DFT results

According to the Boltzmann equation for a metal (on r²SCAN's electron-phonon coupling, with PBEsol's spin-orbit correction), Nb2SnC MAX phase (space group P63/mmc) has an electronic mean free path ℓ at T = 300 K from r²SCAN, with any spin–orbit coupling correction included of 6.8 nm, a resistivity due to phonon scattering at 300 K, calculated with the r2SCAN functional and any correction for spin-orbit interaction of 18.06 μΩ·cm, a 300 K resistivity of 8-nm-wide square nanowires from r2SCAN, corrected for spin-orbit interaction where applicable of 23.7 μΩ·cm, a Drude momentum relaxation time of electrons at 300 K in r2SCAN, with any spin-orbit coupling correction included of 9.2 fs, a ρ_max/ρ_min over crystal directions of 2.24 and a minimum eigenvalue of the electron-phonon resistivity tensor ρe-ph at 300 K of 14.73 μΩ·cm.
According to phonons alone in r²SCAN, at 300 K, Zr3ZnO (space group Cmcm) has an electronic mean free path ℓ at T = 300 K from r²SCAN, with any spin–orbit coupling correction included of 3.0 nm and an electron-phonon resistivity ρe-ph at T = 300 K of 55.21 μΩ·cm.
At the phonons alone in r²SCAN, at 300 K level, YB (space group R3̄m, No. 166) shows an electronic mean free path ℓ at T = 300 K from r²SCAN, with any spin–orbit coupling correction included of 3.1 nm and a resistivity due to phonon scattering at 300 K, calculated with the r2SCAN functional and any correction for spin-orbit interaction of 42.71 μΩ·cm.
According to phonons alone in r²SCAN, at 300 K, TmRh₃C (space group Pm3̄m, No. 221) has an electronic mean free path ℓ at T = 300 K from r²SCAN, with any spin–orbit coupling correction included of 51.3 nm and an electron-phonon resistivity ρe-ph at T = 300 K of 27.15 μΩ·cm.
At the the Boltzmann equation for a metal (on r²SCAN's electron-phonon coupling, with PBEsol's spin-orbit correction) level, Y₃CBi (space group Cmmm, No. 65) shows an electronic mean free path ℓ at T = 300 K from r²SCAN, with any spin–orbit coupling correction included of 4.4 nm, a resistivity due to phonon scattering at 300 K, calculated with the r2SCAN functional and any correction for spin-orbit interaction of 61.65 μΩ·cm, a 300 K resistivity of 8-nm-wide square nanowires from r2SCAN, corrected for spin-orbit interaction where applicable of 74.7 μΩ·cm, a Drude momentum relaxation time of electrons at 300 K in r2SCAN, with any spin-orbit coupling correction included of 10.9 fs, a ρ_max/ρ_min over crystal directions of 1.66 and a minimum eigenvalue of the electron-phonon resistivity tensor ρe-ph at 300 K of 52.84 μΩ·cm.
According to phonons alone in r²SCAN, at 300 K, Zr₄CuO₂ (space group Cmcm, No. 63) has an electronic mean free path ℓ at T = 300 K from r²SCAN, with any spin–orbit coupling correction included of 3.6 nm and an electron-phonon resistivity ρe-ph at T = 300 K of 54.71 μΩ·cm.
At the phonons alone in r²SCAN, at 300 K level, Zr₂InC MAX phase shows an electronic mean free path ℓ at T = 300 K from r²SCAN, with any spin–orbit coupling correction included of 14.3 nm and a resistivity due to phonon scattering at 300 K, calculated with the r2SCAN functional and any correction for spin-orbit interaction of 15.62 μΩ·cm.